Calculated properties

Q: What does r2SCAN+rVV10 give for Bi1 Cu1 Se2 (No. 62)?
A: The electron mass (along a) is 0.29 m_e, the electron mass (along c) is 0.67 m_e and the electron mass (along b) is 0.68 m_e.

Q: What does r2SCAN+U give for F4 Ni1 Sn1 (No. 15)?
A: The electron mass (at 16° from [101]) is 0.85 m_e, the electron mass (at 8° from [10−1]) is 1.5 m_e and the electron mass (along b) is 1.7 m_e.

Q: What does r²SCAN give for Np1 O6 Rb3 Sr2 (No. 12)?
A: The electron mass (along a) is 7.0 m_e and the electron mass (along b) is 15 m_e.

Q: What does r2SCAN+rVV10 give for Li1 Na1 P1 Rb1 (No. 160)?
A: The electron mass (in the ab plane) is 0.20 m_e and the electron mass (along c) is 0.18 m_e.

Task: estimate the r²SCAN result for Ga1 H6 Li2 Tc1 (No. 8).
Answer: electron mass (at 6° from [101]) 0.81 m_e, electron mass (at 2° from [10−1]) 3.8 m_e and electron mass (along b) 4.8 m_e

Q: What does r2SCAN+rVV10 give for Cd2 Cs2 S3 (No. 12)?
A: The electron mass (at 9° from a) is 0.26 m_e, the electron mass (along b) is 0.28 m_e and the electron mass (at 9° from the normal to the ab plane) is 0.43 m_e.

Q: What does r2SCAN+rVV10 give for K2ZnSe2 (Ibam)?
A: The electron mass (along c) is 0.24 m_e, the electron mass (along a) is 0.27 m_e and the electron mass (along b) is 0.28 m_e.

Task: estimate the r2SCAN+U result for Ba1 Cr1 La1 O4 (No. 107).
Answer: electron mass (in the ab plane) 0.59 m_e and electron mass (along c) 0.98 m_e

Task: estimate the r2SCAN+rVV10 result for K2TmSbTe4 (P2/m).
Answer: electron mass (along b) 0.15 m_e, electron mass (at 3° from a) 0.29 m_e and electron mass (at 3° from the normal to the ab plane) 0.65 m_e

Q: What does r²SCAN give for La1 O2 Pr1 Te1 (No. 107)?
A: The electron mass (in the ab plane) is 2.3 m_e and the electron mass (along c) is 4.2 m_e.

Task: estimate the r²SCAN result for F12 In3 Rb1 Tl2 (No. 166).
Answer: electron mass (in the ab plane) 0.74 m_e and electron mass (along c) 0.65 m_e

Q: What does r2SCAN+rVV10 give for C10H9N3 (No. 2)?
A: The electron mass (at 9° from a) is 2.9 m_e, the electron mass (at 9° from the normal to the ab plane) is 7.1 m_e and the electron mass (normal to the ac plane) is 10 m_e.

Task: estimate the r2SCAN+rVV10 result for RbCeAuS3 (Cmcm).
Answer: electron mass (along a) 15 m_e

Q: What does r²SCAN give for Cr1 Na2 S6 Ti2 (No. 12)?
A: The electron mass (at 5° from a) is 0.53 m_e, the electron mass (along b) is 1.4 m_e and the electron mass (at 5° from the normal to the ab plane) is 2.6 m_e.

Q: What does r2SCAN+U+rVV10 give for Cd2 Cl9 Fe1 Rb3 (No. 12)?
A: The electron mass (at 11° from the normal to the ab plane) is 0.33 m_e and the electron mass (across that direction) is 0.31 m_e.

Task: estimate the r²SCAN result for N4 Pu1 Sr3 (No. 42).
Answer: electron mass (along a) 2.0 m_e, electron mass (along c) 2.9 m_e and electron mass (along b) 5.6 m_e

Task: estimate the r²SCAN result for Be1 Ca1 H1 P1 (No. 156).
Answer: electron mass (in the ab plane) 0.49 m_e and electron mass (along c) 0.70 m_e

Task: estimate the r²SCAN result for RbK2YbV2O8 (P-3m1).
Answer: electron mass (in the ab plane) 34 m_e

Q: What does r2SCAN+rVV10 give for UH4C8O6 (No. 2)?
A: The electron mass (at 5° from [01−1]) is 48 m_e.

Q: What does r2SCAN+rVV10 give for Ba1 Mg1 Te2 (No. 62)?
A: The electron mass (along c) is 0.41 m_e, the electron mass (along b) is 0.42 m_e and the electron mass (along a) is 0.51 m_e.

Q: What does r²SCAN give for As1 H1 Hg1 O5 Zn1 (No. 62)?
A: The electron mass (along c) is 0.30 m_e, the electron mass (along a) is 0.45 m_e and the electron mass (along b) is 0.48 m_e.

Task: estimate the r²SCAN result for Ca1 Li2 O7 P2 (No. 155).
Answer: electron mass (in the ab plane) 0.62 m_e and electron mass (along c) 0.63 m_e

Q: What does r2SCAN+rVV10 give for C14H14CdN4S2 (P21/c)?
A: The electron mass (at 6° from the normal to the bc plane) is 1.7 m_e, the electron mass (at 6° from c) is 9.8 m_e and the electron mass (along b) is 13 m_e.

Q: What does r2SCAN+rVV10 give for Cl1 O3 Sb1 Te1 (No. 62)?
A: The electron mass (along b) is 0.66 m_e, the electron mass (along c) is 1.7 m_e and the electron mass (along a) is 1.9 m_e.

Q: What does r²SCAN give for CsRbCl2F2 (I4mm)?
A: The electron mass (in the ab plane) is 6.0 m_e and the electron mass (along c) is 1.7 m_e.

Q: What does r²SCAN give for LiBiO3 (lithium bismuthate) (No. 56)?
A: The electron mass (along b) is 0.29 m_e, the electron mass (along c) is 0.30 m_e and the electron mass (along a) is 0.37 m_e.

Q: What does r2SCAN+rVV10 give for Cu1 Hf1 In1 Te3 (No. 11)?
A: The electron mass (along b) is 0.29 m_e, the electron mass (at 19° from a) is 0.60 m_e and the electron mass (at 19° from the normal to the ab plane) is 1.1 m_e.

Q: What does r²SCAN give for Cd1 K1 Pb1 Rb1 (No. 40)?
A: The electron mass (along a) is 0.30 m_e, the electron mass (along c) is 0.64 m_e and the electron mass (along b) is 1.7 m_e.

Q: What does r2SCAN+rVV10 give for C12H33F12N6NaO12Si2 (No. 2)?
A: The electron mass (along a) is 2.9 m_e.

Q: What does r²SCAN give for ScAlF6 (R-3)?
A: The electron mass (along c) is 47 m_e.

Q: What does r²SCAN give for Cs1 F3 Rb2 (No. 71)?
A: The electron mass (along a) is 0.46 m_e, the electron mass (along b) is 0.46 m_e and the electron mass (along c) is 0.47 m_e.

Q: What does r2SCAN+rVV10 give for Ag1 Br8 Pu2 Tl1 (No. 10)?
A: The electron mass (along [10−1]) is 42 m_e.